Computed values

r2SCAN+rVV10 shifted to the HSE06 gap predicts that C14H10N4S2 (P21/c) has a refractive index at long wavelengths of 2.00, an electronic permittivity of 4.01, a refractive index at 589 nm of 2.19, a birefringence at long wavelengths of 0.643, a birefringence at 589 nm of 0.943 and a Abbe number of 4.5.